DFT results

Au₃As in Pmmn by DFT-HSE06 -> theoretical electronic band gap E_g with SOC included 0.00 eV
PdSn₅As₄ in I4/mmm by DFT-HSE06 -> theoretical electronic band gap E_g with SOC included 0.00 eV
Y₄TeSe₂S in P2/m by DFT-HSE06 -> theoretical electronic band gap E_g with SOC included 0.00 eV
W2MnFe3 in R-3m by DFT-r2SCAN -> theoretical electronic band gap E_g with SOC included 0.00 eV
Au₃BiSb in P1̄ by DFT-HSE06 -> theoretical electronic band gap E_g with SOC included 0.00 eV
Ti₂MnPt in P4/mmm by DFT-r2SCAN -> theoretical electronic band gap E_g with SOC included 0.00 eV
Nb₆PdSn in Cmmm by DFT-r2SCAN -> theoretical electronic band gap E_g with SOC included 0.00 eV
Ba2SrBiN in P4/mmm by r2SCAN+rVV10 -> theoretical electronic band gap E_g with SOC included 0.00 eV
ThAu₂ in P6/mmm by DFT-r2SCAN -> theoretical electronic band gap E_g with SOC included 0.00 eV
TaPdSe₅ in Cmcm by r2SCAN+rVV10 -> theoretical electronic band gap E_g with SOC included 0.00 eV
YPt3P in P4mm by DFT-HSE06 -> theoretical electronic band gap E_g with SOC included 0.00 eV
BaPt5Si2 in Immm by DFT-r2SCAN -> theoretical electronic band gap E_g with SOC included 0.00 eV
Cd₀.₇₅Zn₀.₂₅GeP₂ in I4̄2d, statistically disordered mixed crystal by DFT-HSE06 -> theoretical electronic band gap E_g with SOC included 1.76 eV
ScTeSe in Cmcm by r2SCAN+rVV10 -> theoretical electronic band gap E_g with SOC included 0.00 eV
Pr₅NiPb₃ in P6₃/mcm by DFT-r2SCAN (remark: 4f levels left out) -> theoretical electronic band gap E_g with SOC included 0.00 eV
Ba3La3ScTe8 in R-3m by DFT-HSE06 -> theoretical electronic band gap E_g with SOC included 0.00 eV